Calculated properties

We ran hybrid DFT (HSE06) on Fe3O2(O2)3 (R-3m, no. 166) and found that its cell volume V (hexagonal axes) is 356.4 Å³ and its number of atoms in the cell is 33.
We ran MACE-MPA-0 (machine-learned potential) on La2PdCuSb2O2 (P-4m2, no. 115) and found that its cell volume V is 164.7 Å³ and its number of atoms in the cell is 8.
When NH4SF3 (P-1, no. 2) is calculated with PBE+D3, the cell volume V (18 atoms) is 190.1 Å³.
When RbMnO(TeO3) (C2/m, no. 12) is calculated with r²SCAN+U, the cell volume V (28 atoms) is 480.2 Å³.
We ran optB88-vdW on Sr2Au3Pb (R-3m, no. 166) and found that its cell volume V (hexagonal axes, 18 atoms) is 465.0 Å³ and its volume per atom is 25.83 Å³.
When HfCr2 (Fd-3m) is calculated with HISS, the cell volume V is 343.7 Å³ and the number of atoms in the cell is 24.
We ran hybrid DFT (HSE06) on CdBe3S2Te2 (Pm, no. 6) and found that its cell volume V is 167.3 Å³ and its number of formula units Z is 1.
We ran MACE-MPA-0 (machine-learned potential) on SRO (SrRuO3) (Imma, no. 74) and found that its cell volume V (20 atoms) is 251.1 Å³.